r2SCAN+U+rVV10 shifted to the HSE06 gap run on CaMnI4 (space group C2/m, no. 12) finished: refractive index at long wavelengths = 2.05, electronic permittivity = 4.21, refractive index at 589 nm = 2.12, birefringence at long wavelengths = 0.036, birefringence at 589 nm = 0.043, Abbe number = 20